Simulation summary

Formula; Symmetry; System; Method; Remark; Result
HfZrO4; #7; Ga substitutional on Hf next to a Ga substitutional on Hf (GaHf–GaHf), ordered alloy phase; r2SCAN; -; binding energy of the complex (Ga_Hf′ + Ga_Hf′ -> (Ga_Hf–Ga_Hf)′′, > 0 is attractive) 0.00 eV
Mg2Zn3S4Se; I-4m2; (100) surface, 7.8 Å film; optPBE-vdW; doubtful: it includes the strain energy of another functional's geometry; surface energy γ 0.59 J m-2
double perovskite Sr2TbRuO6; -; -; r2SCAN; -; non-4f contribution to the total magnetic moment 0.00 μB per formula unit
K2NaHgF6; #14; -; r2SCAN shifted to the HSE06 gap; -; "long-wavelength limit of the optical refractive index n_∞ 1.69; electronic dielectric constant 2.86; index of refraction n for 589 nm light 1.64; long-wavelength birefringence 0.128; optical anisotropy Δn (589 nm) 0.261; energy at which direct absorption first reaches 1 per micrometre 1.41 eV"